compound	symmetry	case	theory	remark	result
Sc2SbTe	#166	neutral Te on the Sc site, 28-atom host supercell	HSE06 hybrid DFT	-	average DOS within approximately ±0.4 eV of the Fermi level 0.327 states/eV per atom
CaLaAl3O7	#4	-	r2SCAN meta-GGA	-	static ε_r 12
TiNb5C3	#146	neutral C vacancy, 36-atom host supercell	HSE06 hybrid DFT	-	average DOS within approximately ±0.4 eV of the Fermi level 0.380 states/eV per atom
AuScSnTe3	#11	-	r2SCAN+rVV10 shifted to the HSE06 gap	-	calculated optical absorption onset relative to E_g 0.19 eV; photon energy at which the direct absorption coefficient reaches 10 μm⁻¹ 1.60 eV; direct optical absorption coefficient α at λ = 589 nm 38 per μm; η_max of an ideal 0.5 μm thick solar cell (direct transitions only) 18.6 %
Rb2MnFeC6N6	#225	-1% strain applied along the [111] axis	r2SCAN meta-GGA	doubtful: the cells may be in different spin or electronic states, so their differences needn't come from the stated change	average DOS within approximately ±0.4 eV of the Fermi level 0.202 states/eV per atom; degree of spin polarisation around E_F -99.90 %; largest on-site spin moment 0.998 μB; E_strained − E_unstrained -3.127 meV per atom; σ (uniaxial, tension positive) -0.096 GPa
LiCuO	I4/mmm	O vacancy, in the growth that favours it most	r2SCAN with HSE06 band edges	-	charge-state 0 formation energy (E_F at the VB maximum) 2.56 eV; charge-state -1 formation energy (E_F at the VB maximum) 5.23 eV
In2ZrI6	#148	-	r2SCAN+rVV10	-	valence-band separation E_v1 − E_v2 0.46 eV
CaMgP2O7	P-1	at 600 K	r2SCAN meta-GGA	-	lattice thermal conductivity 1.6 W/m-K; monoisotopic lattice thermal conductivity 1.6 W/m-K; phonon thermal conductivity for a grain size of 100 nm 1.5 W/m-K; lattice thermal diffusivity (D_lat) 0.52 mm²/s; isochoric volumetric heat capacity 3.11 MJ/(m³ K); specific-heat-weighted anharmonic phonon linewidth in percent of frequency 6.5